Computed values

AlCr(BO<sub>3</sub>)<sub>2</sub> (R-3), temperature: 300, mass of: Al, mass: 52.0
functional: Boltzmann equation in r²SCAN+U, with Al's mass set to 52
remark: without scattering by spins
mean lattice thermal conductivity at 300 K by the Boltzmann equation in r2SCAN+U, with one element's mass changed: 34.57 W/(m K)
lattice thermal conductivity in its best direction at 300 K by the Boltzmann equation in r2SCAN+U, with one element's mass changed: 36.13 W/(m K)
lattice thermal conductivity in its worst direction at 300 K by the Boltzmann equation in r2SCAN+U, with one element's mass changed: 31.44 W/(m K)
ratio of the best direction's lattice thermal conductivity to the worst's at 300 K by the Boltzmann equation in r2SCAN+U, with one element's mass changed: 1.15
mean lattice thermal conductivity with one isotope of each element at 300 K by the Boltzmann equation in r2SCAN+U, with one element's mass changed: 35.03 W/(m K)
lattice thermal conductivity along a at 300 K by the Boltzmann equation in r2SCAN+U, with one element's mass changed: 36.13 W/(m K)